Calculated properties

formula; space group; method; result
cubic PdY4Te4; P-43m, cubic; r2SCAN; "conventional cell volume (9 atoms) 251.9 Å³; volume per atom 27.99 Å³"
shandite-type Tl2Pd3S2; -; r2SCAN+rVV10; "unit cell volume (hexagonal axes) 413.7 Å³; number of atoms in the cell 21"
LuIrH3; Cmcm; r2SCAN; "cell volume 191.4 Å³; number of atoms in the cell 20"
rhombohedral BiIn2RbI6; R3, rhombohedral; vdW-DF3-opt2; conventional cell volume (hexagonal axes, Z = 3) 1418 Å³